Computed values

(100) double perovskite strontium magnesium molybdate surface (I4/m), O-terminated, with O beneath, from the bulk band edges by HSE06 hybrid DFT => E_vac − E_VBM 7.15 eV
(100) AlB₂PAs₂ surface (Imm2), t_film = 3.5 Å by HSE06 hybrid DFT => E_vac − E_VBM 6.04 eV
(110) cubic dysprosia surface, Dy-terminated, with Dy₂O₆, Dy, DyO₂, O, 2 Dy, O, DyO₂ and Dy₃O₆ beneath, from the bulk band edges by HSE06 hybrid DFT (remark: 4f levels left out) => E_vac − E_VBM 5.78 eV
(010) Cs₂Pb₂STe₂ surface (C2/m), t_film = 10.5 Å by DFT (PBEsol) => E_vac − E_VBM 3.61 eV
(101) MgZn₂Se₃ surface (Cc), MgZn₂Se₃-terminated, with MgZn₂Se₃ beneath, from the bulk band edges by HSE06 hybrid DFT => E_vac − E_VBM 6.43 eV
(001) Ca₂MnHfO₆ surface (P2₁/c), Ca₂O₂-terminated, with 2 O beneath, from the bulk band edges by r²SCAN+U => E_vac − E_VBM 4.76 eV
(010) NiV₂Te₂O₁₀ surface (P1̄), Te-terminated, with O beneath, from the bulk band edges by HSE06 hybrid DFT => E_vac − E_VBM 7.63 eV
Re3S4Br (P21/c), (010) surface, ending in S over S and ReBr, from the bulk band edges by r2SCAN meta-GGA => E_vac − E_VBM 6.20 eV